Calculated properties

HfNiAs2 (P63/mmc) was studied in r2SCAN+rVV10, where its magnetic moment per atom equals 0.00 μB/atom. Ti3N (R-3c) was studied in r2SCAN, where its magnetic moment per atom equals 0.00 μB/atom. (O2)ZrF5 (Cmmm) was studied in r2SCAN+rVV10, where its magnetic moment per atom equals 0.12 μB/atom. MnSbPoO6 (Cc) was studied in r2SCAN+U, where its magnetic moment per atom equals 0.44 μB/atom. LiBiMg7Sn3O16 (P1) was studied in r2SCAN, where its magnetic moment per atom equals 0.00 μB/atom. Within r2SCAN+D3, Li2EuGeS4 (I-42m) (remark: in its own antiferromagnetic order) is found to have a magnetic moment per atom of 0.00 μB/atom. Within r2SCAN, CoFCl (P21/m) is found to have a magnetic moment per atom of 1.00 μB/atom. NiAgZnBi2 (R3m) was studied in r2SCAN+rVV10, where its magnetic moment per atom equals 0.00 μB/atom. Within r2SCAN+U, Cr2TiO5 (Cmcm) is found to have a magnetic moment per atom of 0.75 μB/atom. Within r2SCAN, Pa2Co6C (Fm-3m) is found to have a magnetic moment per atom of 0.00 μB/atom. Ni3Sb4O6F6 (I-43m) was studied in r2SCAN+U, where its magnetic moment per atom equals 0.00 μB/atom. Within r2SCAN+U, K2Co3(P2O7)2·2H2O (P21/c) is found to have a magnetic moment per atom of 0.00 μB/atom. Within r2SCAN+SOC, α-oxygen (at 3 GPa) is found to have a magnetic moment per atom of 1.00 μB/atom. CaBe2Ge2 (P4/nmm) was studied in r2SCAN, where its magnetic moment per atom equals 0.00 μB/atom. Cu2MoTe5 (P-6m2) was studied in r2SCAN+rVV10, where its magnetic moment per atom equals 0.00 μB/atom. LaBiRu2O7 (Imma) was studied in r2SCAN, where its magnetic moment per atom equals 0.00 μB/atom. Within EV93, VRuAuZn (F-43m) is found to have a magnetic moment per atom of 0.40 μB/atom. strontium copper tungstate (Sr2CuWO6) (I4/mmm) was studied in r2SCAN+U, where its magnetic moment per atom equals 0.00 μB/atom. Within r2SCAN+U, Li3Ni2SbO6 (C2/m) is found to have a magnetic moment per atom of 0.00 μB/atom. Within r2SCAN, NaEuP2O7 (P21/c) is found to have a magnetic moment per atom of 0.00 μB/atom. Cs4CuGaSe4 (I222) was studied in r2SCAN+rVV10, where its magnetic moment per atom equals 0.00 μB/atom. Sc4Co7Ge6 (Im-3m) was studied in r2SCAN, where its magnetic moment per atom equals 0.00 μB/atom. Within r2SCAN, Mo2Ni3P (P63/mmc) is found to have a magnetic moment per atom of 0.21 μB/atom. Within r2SCAN, Pd3SnO6 (Cmmm) is found to have a magnetic moment per atom of 0.00 μB/atom. Fe2Rh5Pt (I4/mmm) (+3% biaxial strain in the (001) plane) was studied in BLYP+SOC, where its magnetic moment per atom equals 0.98 μB/atom. TiFe3Tl2 (P4/mmm) was studied in r2SCAN (remark: doubtful), where its magnetic moment per atom equals 1.12 μB/atom. Ti11Mo5N15 (P4mm) was studied in r2SCAN, where its magnetic moment per atom equals 0.00 μB/atom. Within r2SCAN, ordered Hg0.5Cd0.5P2 (Pc) is found to have a magnetic moment per atom of 0.00 μB/atom. BaCoGa2 (Cmcm) was studied in r2SCAN, where its magnetic moment per atom equals 0.00 μB/atom. NaCoVSe3 (P21/m) was studied in r2SCAN, where its magnetic moment per atom equals 0.12 μB/atom. Within r2SCAN, Al2SiSeS4 (Imm2) is found to have a magnetic moment per atom of 0.00 μB/atom. Within r2SCAN, Na5CuSb2 (R-3m) is found to have a magnetic moment per atom of 0.00 μB/atom.